Calculated properties

InS in P63/mmc, hexagonal / r2SCAN / ρ: 4.43 g cm⁻³ / ΔE vs. competing phases: -41 meV/atom / atomisation energy per atom: 3.38 eV/atom; vs measured: InS (Pnnm): density 5.18 g/cm³
PdVO3 in Cmcm, orthorhombic / r2SCAN / ρ: 4.30 g cm⁻³ / ΔE vs. competing phases: 316 meV/atom / atomisation energy per atom: 4.99 eV/atom
layered LiFeO2 in R-3m, rhombohedral / r2SCAN+U / ρ: 4.62 g cm⁻³ / ΔE vs. competing phases: 567 meV/atom; vs measured: LiFeO2 (cubic, Fm-3m): density 4.368 g/cm³ (single crystal)
AgCaF5 in C2/c, monoclinic, spin polarisation off / r2SCAN / ρ: 3.75 g cm⁻³ / atomisation energy per atom: 3.80 eV/atom
Sm3Bi5 in I4/mmm, tetragonal / r2SCAN / ρ: 9.73 g cm⁻³ / ΔE vs. competing phases: 114 meV/atom / DOS(EF): 0.49 per eV per atom
Ba2CeZrO6 in C2/m / r2SCAN / ρ: 6.25 g cm⁻³ / ΔE vs. competing phases: 12 meV/atom / atomisation energy per atom: 6.58 eV/atom
YSc2Si2 in Pmc21, orthorhombic / r2SCAN / ρ: 3.74 g cm⁻³ / ΔE vs. competing phases: 53 meV/atom / atomisation energy per atom: 5.09 eV/atom / DOS(EF): 0.62 per eV per atom
Li5Ni13O18 in C2/m / r2SCAN+U / ρ: 5.70 g cm⁻³ / ΔE vs. competing phases: 16 meV/atom / DOS(EF): 0.03 per eV per atom